DFT results

When the thallium mercury tungsten telluride Tl16Hg7WTe16 (P1, #1) is calculated with r2SCAN, the total magnetic moment is 0.00 μB/formula unit. We ran r²SCAN+SOC on L21 AlCo2Fe and found that its total spin moment is 5.00 μB/formula unit. We ran r²SCAN+U on Cs2Co2O5 (Cccm) and found that its total spin moment is 0.00 μB per formula unit. When the bismuth indium selenide BiInSe3 (Pnma, #62) is calculated with r²SCAN+rVV10, the total spin moment is 0.00 μB per formula unit. We ran r2SCAN on the cesium tin sulfide Cs2SnS3 (C2/m, #12) and found that its net moment is 0.00 μB/formula unit. When the vanadium thallium fluoride VTl2F4 (I4/mmm, #139) is calculated with r2SCAN (remark: other calculations of this phase find no net moment), the magnetic moment per formula unit is 2.89 μB. We ran r²SCAN+U on FeIn7V8O28 (C2) and found that its net magnetic moment is 13.00 μB per formula unit. We ran PBE+U on β-AsCrO4 and found that its magnetic moment per formula unit is 3.0 μB. We ran r²SCAN+rVV10 on Lu2S2Se (C2/c, #15) and found that its magnetic moment per formula unit is 0.00 μB. When RhAuGa3 intermetallic (P3m1, #156) is calculated with r2SCAN, the net moment per formula unit is 0.00 μB. We ran r2SCAN on the cobalt gallium germanide Co4Ga3Ge (Im-3m, #229) (remark: the magnetic order is undecided) and found that its total magnetic moment is 0.00 μB/formula unit. When Ti2Mn2Ir2AlSi (P-4m2) is calculated with r2SCAN, the net magnetic moment is 0.99 μB/formula unit. When the lutetium niobium vanadium oxide Lu4Nb3VO16 (P2, #3) is calculated with r²SCAN+rVV10, the magnetic moment per formula unit is 0.00 μB. When BiOS2Y (P4/nmm, #129) is calculated with r2SCAN, the magnetic moment is 0.00 μB/formula unit. When LaO5RuSi (P21, #4) is calculated with r2SCAN, the total magnetic moment per formula unit is 0.00 μB. When B4Cd3MgO10 (P1, #1) is calculated with r2SCAN, the magnetic moment is 0.00 μB/formula unit. We ran r²SCAN+rVV10 on Ag2ILiS (Fmm2, #42) and found that its net moment is 0.00 μB/formula unit. When AgO (P21/c) is calculated with r²SCAN+U, the magnetic moment is 0.00 μB per formula unit. When PuIn2 intermetallic (Fd-3m, #227) is calculated with optB86b-vdW+SOC (remark: another spin order may be lower), the magnetic moment per formula unit is 5.41 μB. When LiMoF4 (C2221) is calculated with r²SCAN+U, the M_tot per f.u. is 0.00 μ_B. We ran r²SCAN+rVV10 on La3SSb2 (Fddd, #70) and found that its magnetic moment is 0.00 μB/formula unit. We ran r²SCAN+rVV10 on Mo2SSe3 (P3m1, #156) and found that its net magnetic moment is 0.00 μB per formula unit. We ran r²SCAN+rVV10 on ThZrN2 (R-3m) and found that its net magnetic moment is 0.00 μB per formula unit. We ran r²SCAN+rVV10 on the cesium silver indium selenide Cs2Ag3InSe4 (P42/nnm, #134) and found that its total spin moment is 0.00 μB/formula unit. When VP2O7 (P-1) is calculated with r²SCAN+U, the magnetic moment is 1.0 μB/formula unit. We ran r²SCAN+rVV10 on the strontium rhodium phosphide SrRhP (Pnma, #62) and found that its magnetic moment is 0.00 μB per formula unit. When the bismuth nickel indium oxide BiNiIn2O6 (R3, #146) is calculated with r²SCAN+U, the net moment is 1.14 μB/formula unit. We ran r²SCAN+U on the strontium plutonium oxide SrPuO4 (C2/m, #12) and found that its net magnetic moment is 2.00 μB per formula unit. When the gallium iridium oxide Ga2IrO5 (C2/m, #12) is calculated with r2SCAN (remark: the magnetic order is undecided), the total spin moment is 0.11 μB/formula unit. We ran r2SCAN on SSe3Y4 (R-3m, #166) and found that its total magnetic moment is 0.00 μB per formula unit. We ran r2SCAN on Au2Gd2In3IrY (Amm2, #38) and found that its total magnetic moment per formula unit is 0.00 μB. We ran r2SCAN on CoRu3 intermetallic (P-6m2, #187) and found that its net magnetic moment is 1.66 μB per formula unit.